Computed values

| crystal | space group | method | r2SCAN saturation magnetization μ_0M_s [T] |
|---|---|---|---|
| Mn4Co2Bi | Cmcm | r²SCAN | 0.00 |
| Fe4Os | I4/mmm | r²SCAN | 0.00 |